We ran DFT (PBEsol) on C15 ZrMo2 and found that its DOS within ~0.4 eV of E_F is 0.624 states/eV per atom. When Ga2Al4N5P (#156) is calculated with PET-OMat-S (machine-learned potential), the C44 is 81.93 GPa, the Poisson's ratio (Voigt–Reuss–Hill average) is 0.258, the hardness (Vickers, empirical estimate) is 13.18 GPa, the isotropic aggregate V_P is 8.249 km/s, the polycrystalline transverse sound velocity is 4.714 km/s and the Debye characteristic temperature from elastic data is 676.0 K.